r²SCAN predicts that GaMg$_8$Sn$_2$ in C2/m, #12 has a volume of 22.3 Å³/atom.

r²SCAN predicts that TaW4Mo3 in Pmmm has a volume of 16.0 Å³/atom.